Simulation summary

cubic YB$_6$ in Pm$\bar{3}$m, No. 221 | LDA | stiffness matrix element C33 494 GPa | stiffness matrix element C44 35.0 GPa | stiffness matrix element C66 35.0 GPa